| Crystal | Symmetry | Method | Remark | Result |
|---|---|---|---|---|
| Pb3SeTe2 | C2/c | GFN1-xTB (tight binding) | - | unit-cell volume 685.6 Å³; number of formula units Z 4 |
| LiTaCoAl | #216 | HSE06 | - | unit-cell volume 203.3 Å³; number of atoms in the cell 16 |
| Zr$_{2}$CrAg | #225 | r2SCAN | - | unit-cell volume (Z = 4) 317.3 Å³ |
| Sn$_{2}$SSe | #25 | PBE | - | unit-cell volume 107.6 Å³; number of atoms in the cell 4; volume per atom 26.90 Å³ |
| V5Mo3 | P4/mmm | MACE-MPA-0 (machine-learned potential) | - | unit-cell volume (Z = 1) 114.6 Å³ |
| CuAgGa$_{4}$As$_{2}$Te$_{4}$ | #21 | WC | - | unit-cell volume (24 atoms) 643.8 Å³ |
| Ta$_{6}$NiPt | #200 | r2SCAN | - | unit-cell volume 134.0 Å³; number of formula units Z 1; volume per atom 16.75 Å³ |
| Ag | Im-3m | SCC-DFTB (tight binding) | - | unit-cell volume (2 atoms) 38.55 Å³ |
| IrNiSi$_{4}$ | #166 | PBEsol | - | unit-cell volume (hexagonal axes) 510.0 Å³; number of atoms in the cell 36 |
| CdHgSeTe | #25 | Stillinger-Weber (force field) | - | unit-cell volume (4 atoms) 123.1 Å³ |
| Bi$_{2}$In$_{7}$Se$_{12}$ | #166 | r2SCAN+rVV10 | - | unit-cell volume (hexagonal axes) 1816 Å³; number of atoms in the cell 63; volume per atom 28.82 Å³ |
| TiGe | Cmcm | HSE06 | - | unit-cell volume (Z = 4) 141.6 Å³ |
| HgZnSSe | #25 | PBE | - | unit-cell volume 100.5 Å³; number of formula units Z 1; volume per atom 25.12 Å³ |
| LiS | #69 | MACE-MPA-0 (machine-learned potential) | doubtful: it relaxed to a cell whose proportions differ from the given one's by over 8% | unit-cell volume (16 atoms) 335.9 Å³ |
| LiZn$_{2}$GaPb | #119 | vdW-DF-C09 | - | unit-cell volume (Z = 2) 214.4 Å³ |
| BeGePAs | #24 | PET-OMat-S (machine-learned potential) | - | unit-cell volume 303.6 Å³; number of atoms in the cell 16 |
| KNa$_{2}$CrBr$_{6}$ | #146 | r2SCAN+U+rVV10 | - | unit-cell volume (hexagonal axes) 882.6 Å³; number of atoms in the cell 30; volume per atom 29.42 Å³ |
| LiTi$_{3}$N | #221 | PBE | - | unit-cell volume (5 atoms) 70.80 Å³ |
| TaV$_{2}$Si$_{6}$ | #21 | r2SCAN | - | unit-cell volume (18 atoms) 238.0 Å³ |
| Sc$_{3}$Ru$_{4}$Sb | #166 | BEEF-vdW | - | unit-cell volume (hexagonal axes, Z = 3) 397.9 Å³; volume per atom 16.58 Å³ |
| LaVN$_{2}$ | #123 | PET-OMat-S (machine-learned potential) | not the ground state | unit-cell volume 56.91 Å³; number of formula units Z 1; volume per atom 14.23 Å³ |
| Na$_{10}$CaPdSc$_{4}$In$_{2}$O$_{16}$ | #2 | r2SCAN+rVV10 | - | unit-cell volume 420.6 Å³; number of formula units Z 1; volume per atom 12.37 Å³ |
| MgZnSe$_{2}$ | #8 | PBEsol | - | unit-cell volume 582.2 Å³; number of formula units Z 6 |
| CdSn$_{2}$Zn$_{3}$O$_{6}$ | #99 | r2SCAN+rVV10 | - | unit-cell volume 178.8 Å³; number of atoms in the cell 12 |